At the DFT (r2SCAN) level, intermetallic Y3Mg2Pd2 (Cmmm) shows an elastic stiffness constant C11 of 77.1 GPa, an elastic stiffness constant C12 of 52.2 GPa, an elastic stiffness constant C13 of 55.8 GPa, an elastic stiffness constant C22 of 83.3 GPa, an elastic stiffness constant C23 of 31.3 GPa and an elastic stiffness constant C33 of 88.3 GPa.
According to hybrid DFT (HSE06), Ce incorporated on the Cd sublattice (Ce_Cd) in Cd2OSe (I-42d) (remark: further charges may be stable) has a (2+/+) thermodynamic transition level above the valence band edge of 0.41 eV and a (2+/+) thermodynamic transition level below the conduction band edge of 0.42 eV.
According to DFT (r2SCAN), intermetallic SrPd2Al (Pmmn) (remark: metallic, and in good metals electrons carry most of the heat) has a Wiedemann–Franz electronic thermal conductivity at 300 K of 67 W/mK, a B/G of 2.49, a longitudinal acoustic velocity of 3.88 km s⁻¹, a transverse elastic wave velocity vt of 1.99 km s⁻¹, an average acoustic velocity of 2.22 km s⁻¹, a θD of 236 K and a minimum lattice thermal conductivity of 0.55 W/mK.
At the r²SCAN+rVV10 level, Na3Sr3SbP2 (P-62m) shows an enthalpy of formation of -0.99 eV/atom.
At the DFT (r2SCAN) level, Ba3BiRuIrO9 (Cc) shows a maximum integrated spin magnetization within an atomic sphere of 1.16 Bohr magnetons and a relative energy of the lowest-lying non-altermagnetic spin structure (lowest altermagnet taken as zero) of -14 meV per magnetic atom.
At the DFT (r2SCAN) level, ScAu6In (C2/m) shows a cell volume per atom of 18.2 A^3/atom.
At the DFT (r2SCAN) level, the Ga3Ba/amorphous SiO2 interface (remark: a learned potential made the glass) shows a gate electrode EWF of 2.80 eV, a Φm,vac (separated metal slab) of 2.28 eV and a rigid work of separation of 1.29 J/m^2.
At the DD-r²SCANH level, a neutral N vacancy (Vac_N) in VNCl4 (P-1) (36 atoms per supercell) shows a calculated maximum gap around the Fermi energy of 3.026 eV, a calculated highest occupied to lowest unoccupied eigenvalue gap of 3.026 eV, a total spin magnetic moment of the cell of 1 Bohr magnetons and a max. atomic spin moment ms of 1.007 Bohr magnetons.